PBEsol, harmonic run on BaPa2O6 (P4/mmm) finished: zero-point energy by PBEsol = 47.6 meV per atom, vibrational entropy at 298 K by PBEsol = 244.8 J/(mol K), harmonic heat capacity at 298 K by PBEsol = 192.6 J/(mol K)